With HSE06, we obtain for InGaAl2N3As [Pm] a conventional cell volume of 114.0 Å³, a number of atoms in the cell of 8 and a volume per atom of 14.25 Å³.